Simulation summary

r²SCAN predicts that AlPt2Zr2 [P4/mbm] has a convex hull distance ΔE_hull of 125 meV/atom, a cohesive energy (E_coh) of 6.31 eV per atom, a density of states at the Fermi energy of 0.54 per eV per atom, an unrenormalized Sommerfeld coefficient γ0 of 6.30 mJ/(mol K²), a ρ of 10.61 g/cm3 and a SOC-corrected formation energy of -1.034 eV per atom.

r²SCAN gives Ba2AlTe3O12 [R-3m] a convex hull distance ΔE_hull of 111 meV/atom, a cohesive energy (E_coh) of 4.58 eV per atom, a density of states at the Fermi energy of 0.12 per eV per atom, an unrenormalized Sommerfeld coefficient γ0 of 5.0 mJ/(mol K²), a ρ of 5.60 g/cm3 and a SOC-corrected formation energy of -1.866 eV per atom.